DFT results

Q: What does GGA-PBEsol give for ordered Sr0.75Ba0.25S (space group P4/mmm, tetragonal)?
A: The unit cell volume is 224.4 Å³ and the number of atoms in the cell is 8.

Q: What does GGA-PBEsol give for Ag2CdSnSe3S (space group Pm, monoclinic)?
A: The unit cell volume is 210.9 Å³, the number of formula units Z is 1 and the volume per atom is 26.37 Å³.

Task: estimate the GGA-PBEsol result for PbGe3Te4 (space group Pm, monoclinic).
Answer: unit cell volume (8 atoms) 226.7 Å³

Task: estimate the r²SCAN result for CsKNa2Se2 (space group P4mm, tetragonal).
Answer: unit cell volume 189.4 Å³ and number of formula units Z 1

Task: estimate the r²SCAN result for Ta2Cu (space group Fmmm, orthorhombic).
Answer: unit cell volume 192.0 Å³, number of atoms in the cell 12 and volume per atom 16.00 Å³

Q: What does HSE give for Pd6TeS (space group Amm2) (remark: doubtful: it relaxed to a cell whose proportions differ from the given one's by over 8%)?
A: The unit cell volume is 271.1 Å³ and the number of formula units Z is 2.

Task: estimate the r2SCAN+D3(BJ) result for C50H48N6S2 (space group P-1, triclinic) (remark: doubtful: the cell isn't fully relaxed).
Answer: unit cell volume 1023 Å³ and number of atoms in the cell 106

Task: estimate the PET-OMAD-S (machine-learned potential) result for Hf2MoSi2 (space group P4/mbm).
Answer: unit cell volume (Z = 2) 163.3 Å³